Calculated properties

Task: estimate the SevenNet-l3i5 (machine-learned potential) result for Cs2CdCl3F (space group I4mm).
Answer: unit cell volume (14 atoms) 464.8 Å³

Task: estimate the r2SCAN+rVV10 result for Sr2(ClO4)4·5H2O (space group No. 5).
Answer: unit cell volume (Z = 2) 794.0 Å³

Q: What does revPBE+SOC give for cubic potassium hexachlorotellurate(IV) (space group No. 225)?
A: The volume of the conventional unit cell (Z = 4) is 1260 Å³ and the volume per atom is 35.00 Å³.

Q: What does BLYP give for Pt2Al (space group Fm-3m)?
A: The unit cell volume (Z = 4) is 210.4 Å³.

Task: estimate the MACE-MPA-0 (machine-learned potential) result for Sc2In2AlGaN6 (space group No. 8).
Answer: volume of the conventional unit cell (24 atoms) 331.4 Å³

Task: estimate the PBEsol result for Sc2O2Se (space group P-3m1).
Answer: unit cell volume 70.01 Å³ and number of atoms in the cell 5

Task: estimate the LDA result for GaAlSb2 (space group No. 8).
Answer: unit-cell volume 678.7 Å³ and number of atoms in the cell 24

Q: What does PBEsol give for Bi (space group R-3c)?
A: The cell volume (hexagonal axes, 18 atoms) is 561.6 Å³.

Q: What does RPBE give for NbB2 (niobium diboride) (space group No. 65)?
A: The cell volume is 57.01 Å³, the number of formula units Z is 2 and the volume per atom is 9.501 Å³.

Q: What does r2SCAN give for 51R-carborundum?
A: The volume of the unit cell (hexagonal axes, 102 atoms) is 1053 Å³.

Task: estimate the PBEsol result for ScCuS2O8 (space group C2/m).
Answer: volume of the unit cell 351.9 Å³ and number of formula units Z 2

Task: estimate the HSEsol result for CsInSnCl6 (space group No. 19).
Answer: unit cell volume (Z = 4) 1095 Å³

Task: estimate the r2SCAN result for SrBeAs2 (space group Fmm2).
Answer: conventional cell volume 673.6 Å³ and number of atoms in the cell 32

Task: estimate the PBEsol result for AgAl (space group No. 123).
Answer: conventional cell volume 32.45 Å³, number of atoms in the cell 2 and volume per atom 16.23 Å³

Task: estimate the HSE06 result for MgHgGe2As4 (space group No. 82).
Answer: cell volume V 399.0 Å³ and number of formula units Z 2

Task: estimate the r2SCAN result for Hf3TaSi8 (space group No. 21).
Answer: unit cell volume 372.7 Å³ and number of atoms in the cell 24